DFT results

[r²SCAN] IrNiSi₂ (Pmc2₁, no. 26): cell volume (Z = 2) = 104.9 Å³